Simulation summary

orthorhombic LuNiCd2 in Cmcm, no. 63 / a learned potential, quasi-harmonic to first order, on a structure that the potential relaxed and DFT didn't / MLIP-predicted CLTE at T = 300 K, averaged over the three axes 15.2 ppm/K / Grüneisen γ (300 K, ML potential) 1.84 / thermal pressure coefficient at 300 K from a machine-learning potential 3.86 MPa/K / a-axis CTE at 300 K (MLIP) 7.1 ppm/K / MLIP-predicted axial thermal expansion coefficient α_b at 300 K 17.5 ppm/K / thermal expansion coefficient along the c axis at 300 K from a machine-learned potential 20.9 ppm/K
cubic BaZn in Pm-3m, no. 221 / DFT-r2SCAN / dimensionless electron–phonon coupling λ_el-ph 0.571 / mean free path of electrons at 300 K 5.289 nm